r²SCAN+rVV10 predicts that bismuth oxyiodide monolayer supported on vanadium disulfide has a unrelaxed work of separation of 0.264 J/m², a spacing of 3.38 Å and a work function of the contact of 5.67 eV.

r²SCAN+rVV10 predicts that monolayer WSe2 on Re(10-10) has a unrelaxed work of separation of 1.32 J/m², a spacing of 2.43 Å, a work function of the contact of 4.85 eV and a change of vacuum level on adding the sheet of -0.639 eV.

r²SCAN+rVV10 predicts that MoSi₂N₄ monolayer supported on graphite has a unrelaxed work of separation of 0.364 J/m², a spacing of 3.291 Å, a work function of the contact of 4.311 eV and a change of vacuum level on adding the sheet of 0.145 eV.